Simulation summary

Bi$_3$TeSe$_6$ (P2$_1$/m) by r2SCAN+rVV10 -> plasma frequency along the b axis 3.10 eV, c-axis plasma frequency 0.16 eV, maximum plasma frequency over all directions 3.10 eV